MgBeSn2P4 (2 1 1) surface (I-4, No. 82) by r²SCAN+rVV10 → surface energy per unit area 1.02 J/m^2
NaBa4CuC2O10 (I-42m), neutral O interstitial, 36-atom cell by PBEsol+D3(BJ) (remark: doubtful) → computed widest gap in the density of states around E_F 1.925 eV
Cd2SnPbPSb3 (P1) by HSE06 → E_f -0.04 eV/atom
antifluorite Mg2Ge (Fm-3m, No. 225) by r2SCAN → lattice contribution to the thermal conductivity at 300 K, maximized over direction (Boltzmann equation, r2SCAN functional) 10.15 W/m-K
Ni2SnO4 (Fd-3m, No. 227) by rigid-ion Morse (force field) (remark: not the ground state) → modulus of rigidity (Hill average) 50.86 GPa, Young's modulus E in the Hill approximation 138.1 GPa, C11 185.5 GPa, C12 150.0 GPa, C44 99.37 GPa, highest zone-center phonon frequency of the computed cell 845.0 1/cm
Sr2BN2F (Pnma, No. 62), silicon substitutional on boron, under the most favorable growth conditions for the defect by r²SCAN with HSE06 band edges → defect formation energy E^f for a mid-gap Fermi level 2.61 eV
film of LaN(100) on AlP(100), coincidence cell 2 by r²SCAN+rVV10 with HSE06 band edges → VBO (film relative to the substrate) -0.0506 eV, CBO (film relative to the substrate) -1.67 eV
Pb2Fe2OS2F2 (I4/mmm), -1% biaxial strain in the (001) plane by r2SCAN (remark: doubtful: the run may have ended in a false, metastable or unconverged electronic or spin state; without LO-TO splitting) → highest-frequency Γ mode without LO–TO splitting 561 1/cm
Ca2ZrTiO6 (P21/c), electrons by HSE06 + SOC → peak τ-scaled power factor σS²/τ at 300 K 26 ×10¹⁰ W/(m K² s), peak τ-scaled power factor σS²/τ at 600 K 60 ×10¹⁰ W/(m K² s), peak τ-scaled power factor σS²/τ at 900 K 85 ×10¹⁰ W/(m K² s)
ZnPb3Se4 (Pm-3m, No. 221) by LDA → modulus of rigidity (Hill average) 32.18 GPa, Young's modulus E in the Hill approximation 82.23 GPa, highest zone-center phonon frequency of the computed cell 121.6 1/cm, ν (Hill average) 0.278, isotropic aggregate V_P 3.546 km s⁻¹, v_t (polycrystal) 1.968 km s⁻¹
Ra2YPuO6 (Fm-3m, No. 225) by r²SCAN+U → maximum local spin magnetic moment μ_spin within a sphere 2.77 μ_B
sulvanite Cu3VS4 (P-43m), Cu vacancy, in the growth that favours it most by r²SCAN with HSE06 band edges → defect formation energy E^f for a mid-gap Fermi level 0.31 eV